{"formula": "MgGeBi2", "sg": "R3m", "xc": "r2SCAN+rVV10", "net moment [μB/formula unit]": 0.00}
{"formula": "Be3Ge2SiAs6", "sg": "Fdd2", "xc": "r²SCAN", "net magnetic moment [μB/formula unit]": 0.00}
{"formula": "FeCuKSe2", "sg": "I-4m2", "xc": "r²SCAN", "magnetic moment per formula unit [μB]": 0.00}
{"formula": "zinc diarsenide", "sg": "I4122", "xc": "r2SCAN+rVV10", "total magnetic moment [μB per formula unit]": 0.00}
{"formula": "Ru2CoRbO8", "sg": "C2/m", "xc": "r2SCAN+U", "M_tot per f.u. [μ_B]": 0.00}
{"formula": "Al10Ir3NiCo4Pt2", "sg": "Cm", "xc": "GGA-PBEsol", "remark": "another spin order may be lower", "net moment per formula unit [μB]": 1.45}
{"formula": "UCeCaO6", "sg": "P3m1", "xc": "GGA-PBEsol", "total spin moment per formula unit [μB]": 0.00}
{"formula": "AgGe2SbTe4", "sg": "R-3m", "xc": "r²SCAN", "net moment [μB/formula unit]": 0.00}
{"formula": "VGeSn", "sg": "Fdd2", "xc": "r²SCAN", "remark": "another spin order may be lower", "total spin moment [μB per formula unit]": 0.97}
{"formula": "MnFeBr6", "sg": "R3", "xc": "rev-vdW-DF2", "remark": "another spin order may be lower", "M_tot per f.u. [μ_B]": 1.00}
{"formula": "V5Ba5O14", "sg": "P-3m1", "xc": "PBE+U", "M_tot per f.u. [μ_B]": 4.99}
{"formula": "alpha-bismuth telluride", "xc": "HSE", "total spin moment [μB per formula unit]": 0.00}